Computed values

Task: estimate the r2SCAN result for CsNpP2O8 (P-3, no. 147).
Answer: density-of-states mass of conduction electrons 14 mₑ, conduction band effective density of states Nc at 300 K 1.3e+21 cm⁻³, energy separation to the next conduction band of the same spin 0.00 eV, energy separation to the opposite-spin conduction band minimum 0.57 eV, hole effective mass mp* 33 mₑ and effective hole mass for density of states calculations 9.9 mₑ

Q: What does r2SCAN give for Cs3Cm(PO4)2 (P-3m1)?
A: The density-of-states mass of conduction electrons is 25 mₑ, the conduction band effective density of states Nc at 300 K is 3.1e+21 cm⁻³, the energy separation to the next conduction band of the same spin is 0.19 eV, the hole effective mass mp* is 10 mₑ, the effective hole mass for density of states calculations is 11 mₑ and the 300 K effective density of valence-band states NV is 8.9e+20 cm⁻³.

Task: estimate the r2SCAN result for Bi6ZnO16S2 (C2, no. 5).
Answer: density-of-states mass of conduction electrons 0.96 mₑ, conduction band effective density of states Nc at 300 K 2.4e+19 cm⁻³, energy separation to the next conduction band 0.39 eV, hole effective mass mp* 3.6 mₑ, effective hole mass for density of states calculations 5.5 mₑ and 300 K effective density of valence-band states NV 3.3e+20 cm⁻³

Task: estimate the r2SCAN result for Hf2PrLiN4 (Cmcm, no. 63).
Answer: density-of-states mass of conduction electrons 0.42 mₑ, conduction band effective density of states Nc at 300 K 6.8e+18 cm⁻³, energy separation to the next conduction band 0.89 eV, hole effective mass mp* 1.1 mₑ, effective hole mass for density of states calculations 1.8 mₑ and 300 K effective density of valence-band states NV 6e+19 cm⁻³

Q: What does r2SCAN+rVV10 give for C14H14MoO6 (P-1, no. 2)?
A: The density-of-states mass of conduction electrons is 13 mₑ, the conduction band effective density of states Nc at 300 K is 1.2e+21 cm⁻³, the energy separation to the next conduction band is 0.00 eV, the hole effective mass mp* is 47 mₑ, the effective hole mass for density of states calculations is 16 mₑ and the 300 K effective density of valence-band states NV is 1.6e+21 cm⁻³.

Q: What does r2SCAN give for matlockite-type LaOCl?
A: The density-of-states mass of conduction electrons is 0.83 mₑ, the conduction band effective density of states Nc at 300 K is 1.9e+19 cm⁻³, the energy separation to the next conduction band is 0.68 eV, the hole effective mass mp* is 2.1 mₑ, the effective hole mass for density of states calculations is 8.2 mₑ and the 300 K effective density of valence-band states NV is 5.9e+20 cm⁻³.

Task: estimate the r2SCAN+U result for SnCrLaO6 (P-31c, no. 163).
Answer: density-of-states mass of conduction electrons 5.1 mₑ, conduction band effective density of states Nc at 300 K 2.9e+20 cm⁻³, energy separation to the next conduction band of the same spin 0.00 eV, energy separation to the opposite-spin conduction band minimum 1.06 eV, hole effective mass mp* 6.1 mₑ and effective hole mass for density of states calculations 7.1 mₑ

Q: What does r2SCAN give for K3PmDy2O6 (C2/m)?
A: The density-of-states mass of conduction electrons is 1.4 mₑ, the conduction band effective density of states Nc at 300 K is 4.3e+19 cm⁻³ and the energy separation to the next conduction band is 0.72 eV.

Q: What does r2SCAN give for NaYGeO4 (Pnma)?
A: The density-of-states mass of conduction electrons is 0.46 mₑ, the conduction band effective density of states Nc at 300 K is 7.7e+18 cm⁻³, the energy separation to the next conduction band is 1.12 eV, the hole effective mass mp* is 3.4 mₑ, the effective hole mass for density of states calculations is 6.7 mₑ and the 300 K effective density of valence-band states NV is 4.4e+20 cm⁻³.

Q: What does r2SCAN give for FeCuCa2O3S (P4/nmm, no. 129)?
A: The density-of-states mass of conduction electrons is 11 mₑ, the conduction band effective density of states Nc at 300 K is 9.8e+20 cm⁻³, the energy separation to the next conduction band of the same spin is 0.00 eV, the hole effective mass mp* is 1.6 mₑ, the effective hole mass for density of states calculations is 4.1 mₑ and the 300 K effective density of valence-band states NV is 2.1e+20 cm⁻³.

Task: estimate the r2SCAN+U result for PbCo2As2O8 (R-3, no. 148).
Answer: density-of-states mass of conduction electrons 0.65 mₑ, conduction band effective density of states Nc at 300 K 1.3e+19 cm⁻³, energy separation to the next conduction band of the same spin 0.15 eV, hole effective mass mp* 13 mₑ, effective hole mass for density of states calculations 14 mₑ and 300 K effective density of valence-band states NV 1.3e+21 cm⁻³

Q: What does r2SCAN give for Gd2SiO5 (C2/c)?
A: The density-of-states mass of conduction electrons is 20 mₑ, the conduction band effective density of states Nc at 300 K is 2.3e+21 cm⁻³, the energy separation to the next conduction band of the same spin is 0.00 eV, the hole effective mass mp* is 4.6 mₑ, the effective hole mass for density of states calculations is 7.5 mₑ and the 300 K effective density of valence-band states NV is 5.1e+20 cm⁻³.

Task: estimate the r2SCAN+rVV10 result for K2SnS6H6 (R-3, no. 148).
Answer: density-of-states mass of conduction electrons 0.62 mₑ, conduction band effective density of states Nc at 300 K 1.2e+19 cm⁻³, energy separation to the next conduction band 2.23 eV, hole effective mass mp* 2.3 mₑ, effective hole mass for density of states calculations 5.7 mₑ and 300 K effective density of valence-band states NV 3.5e+20 cm⁻³

Task: estimate the r2SCAN result for OsMgF6 (R-3, no. 148).
Answer: density-of-states mass of conduction electrons 12 mₑ, conduction band effective density of states Nc at 300 K 9.9e+20 cm⁻³, energy separation to the next conduction band of the same spin 0.00 eV, energy separation to the opposite-spin conduction band minimum 2.16 eV, hole effective mass mp* 14 mₑ and effective hole mass for density of states calculations 7.4 mₑ

Q: What does r2SCAN give for tetragonal Zn3P2?
A: The density-of-states mass of conduction electrons is 0.20 mₑ, the conduction band effective density of states Nc at 300 K is 2.3e+18 cm⁻³, the energy separation to the next conduction band is 0.05 eV, the hole effective mass mp* is 0.43 mₑ, the effective hole mass for density of states calculations is 1.4 mₑ and the 300 K effective density of valence-band states NV is 4.1e+19 cm⁻³.

Task: estimate the r2SCAN+rVV10 result for SbCl4F (I-4).
Answer: density-of-states mass of conduction electrons 0.70 mₑ, conduction band effective density of states Nc at 300 K 1.5e+19 cm⁻³, energy separation to the next conduction band 0.92 eV, hole effective mass mp* 29 mₑ, effective hole mass for density of states calculations 20 mₑ and 300 K effective density of valence-band states NV 2.3e+21 cm⁻³

Task: estimate the r2SCAN result for Tc2O2F3 (C2/c).
Answer: density-of-states mass of conduction electrons 3.8 mₑ, conduction band effective density of states Nc at 300 K 1.9e+20 cm⁻³, energy separation to the next conduction band of the same spin 0.00 eV, hole effective mass mp* 2.8 mₑ, effective hole mass for density of states calculations 7.9 mₑ and 300 K effective density of valence-band states NV 5.6e+20 cm⁻³

Task: estimate the r2SCAN result for CuSmCaO3Cl (P4/nmm, no. 129).
Answer: density-of-states mass of conduction electrons 2.7 mₑ, conduction band effective density of states Nc at 300 K 1.1e+20 cm⁻³, energy separation to the next conduction band of the same spin 0.00 eV, hole effective mass mp* 0.54 mₑ, effective hole mass for density of states calculations 2.6 mₑ and 300 K effective density of valence-band states NV 1e+20 cm⁻³

Q: What does r2SCAN give for CrAsSe (P213)?
A: The density-of-states mass of conduction electrons is 2.3 mₑ, the conduction band effective density of states Nc at 300 K is 8.6e+19 cm⁻³, the energy separation to the next conduction band of the same spin is 0.00 eV, the energy separation to the opposite-spin conduction band minimum is 0.39 eV, the hole effective mass mp* is 0.44 mₑ and the effective hole mass for density of states calculations is 1.6 mₑ.

Task: estimate the r2SCAN result for Ce2Li2O2TeSe (P4mm, no. 99).
Answer: density-of-states mass of conduction electrons 2.4 mₑ, conduction band effective density of states Nc at 300 K 9.4e+19 cm⁻³, energy separation to the next conduction band of the same spin 0.07 eV, energy separation to the opposite-spin conduction band minimum 0.62 eV, hole effective mass mp* 23 mₑ and effective hole mass for density of states calculations 8.7 mₑ

Q: What does r2SCAN+U give for MnZnSi2O6 (C2/c, no. 15)?
A: The density-of-states mass of conduction electrons is 0.46 mₑ, the conduction band effective density of states Nc at 300 K is 7.9e+18 cm⁻³, the energy separation to the next conduction band of the same spin is 1.52 eV, the hole effective mass mp* is 20 mₑ, the effective hole mass for density of states calculations is 12 mₑ and the 300 K effective density of valence-band states NV is 1.1e+21 cm⁻³.

Q: What does r2SCAN give for Pb2BiSbO8 (Cmmm)?
A: The density-of-states mass of conduction electrons is 1.2 mₑ, the conduction band effective density of states Nc at 300 K is 3.3e+19 cm⁻³, the energy separation to the next conduction band is 1.17 eV, the hole effective mass mp* is 0.57 mₑ, the effective hole mass for density of states calculations is 2.1 mₑ and the 300 K effective density of valence-band states NV is 7.6e+19 cm⁻³.

Task: estimate the r2SCAN result for Cs3Sb2(NO3)3F6 (C2/c).
Answer: density-of-states mass of conduction electrons 7.6 mₑ, conduction band effective density of states Nc at 300 K 5.2e+20 cm⁻³, energy separation to the next conduction band 0.00 eV, hole effective mass mp* 6.7 mₑ, effective hole mass for density of states calculations 6.9 mₑ and 300 K effective density of valence-band states NV 4.6e+20 cm⁻³

Q: What does r2SCAN+rVV10 give for C6H10Cl2N2 (P-1, no. 2)?
A: The density-of-states mass of conduction electrons is 5.3 mₑ, the conduction band effective density of states Nc at 300 K is 3.1e+20 cm⁻³, the energy separation to the next conduction band is 0.22 eV, the hole effective mass mp* is 15 mₑ, the effective hole mass for density of states calculations is 15 mₑ and the 300 K effective density of valence-band states NV is 1.4e+21 cm⁻³.

Task: estimate the r2SCAN+U result for ErNiNpO6 (P-31c).
Answer: density-of-states mass of conduction electrons 44 mₑ, conduction band effective density of states Nc at 300 K 7.2e+21 cm⁻³, energy separation to the next conduction band of the same spin 0.02 eV, hole effective mass mp* 17 mₑ, effective hole mass for density of states calculations 20 mₑ and 300 K effective density of valence-band states NV 2.2e+21 cm⁻³

Task: estimate the r2SCAN+rVV10 result for VNaCs2S4 (P21/m, no. 11).
Answer: density-of-states mass of conduction electrons 5.4 mₑ, conduction band effective density of states Nc at 300 K 3.2e+20 cm⁻³, energy separation to the next conduction band 0.00 eV, hole effective mass mp* 1.7 mₑ, effective hole mass for density of states calculations 3.4 mₑ and 300 K effective density of valence-band states NV 1.5e+20 cm⁻³

Q: What does r2SCAN+rVV10 give for SnSr2SbP (P21/m, no. 11)?
A: The density-of-states mass of conduction electrons is 0.29 mₑ, the conduction band effective density of states Nc at 300 K is 3.9e+18 cm⁻³, the energy separation to the next conduction band is 0.59 eV, the hole effective mass mp* is 1.6 mₑ, the effective hole mass for density of states calculations is 3.3 mₑ and the 300 K effective density of valence-band states NV is 1.5e+20 cm⁻³.

Q: What does r2SCAN+U give for BaVP2O8 (C2/m, no. 12)?
A: The density-of-states mass of conduction electrons is 9.5 mₑ, the conduction band effective density of states Nc at 300 K is 7.3e+20 cm⁻³, the energy separation to the next conduction band of the same spin is 0.10 eV, the hole effective mass mp* is 9.0 mₑ, the effective hole mass for density of states calculations is 13 mₑ and the 300 K effective density of valence-band states NV is 1.1e+21 cm⁻³.

Q: What does r2SCAN+rVV10 give for Sn2Ba3O7 (Cmmm, no. 65)?
A: The density-of-states mass of conduction electrons is 0.34 mₑ, the conduction band effective density of states Nc at 300 K is 4.9e+18 cm⁻³, the energy separation to the next conduction band is 1.70 eV, the hole effective mass mp* is 2.6 mₑ, the effective hole mass for density of states calculations is 3.5 mₑ and the 300 K effective density of valence-band states NV is 1.6e+20 cm⁻³.

Task: estimate the r2SCAN+U+rVV10 result for CdFe2I6Cl2 (P-3).
Answer: density-of-states mass of conduction electrons 4.6 mₑ, conduction band effective density of states Nc at 300 K 2.5e+20 cm⁻³, energy separation to the next conduction band of the same spin 0.01 eV, hole effective mass mp* 2.9 mₑ, effective hole mass for density of states calculations 3.9 mₑ and 300 K effective density of valence-band states NV 1.9e+20 cm⁻³

Q: What does r2SCAN+U give for CoMnO4 (C2/c)?
A: The density-of-states mass of conduction electrons is 4.1 mₑ, the conduction band effective density of states Nc at 300 K is 2.1e+20 cm⁻³, the energy separation to the next conduction band of the same spin is 0.22 eV, the hole effective mass mp* is 4.8 mₑ, the effective hole mass for density of states calculations is 9.1 mₑ and the 300 K effective density of valence-band states NV is 6.9e+20 cm⁻³.

Task: estimate the r2SCAN+rVV10 result for Fr4CmO4 (C2/m, no. 12).
Answer: density-of-states mass of conduction electrons 8.1 mₑ, conduction band effective density of states Nc at 300 K 5.8e+20 cm⁻³, energy separation to the next conduction band of the same spin 0.50 eV, hole effective mass mp* 7.0 mₑ, effective hole mass for density of states calculations 8.1 mₑ and 300 K effective density of valence-band states NV 5.8e+20 cm⁻³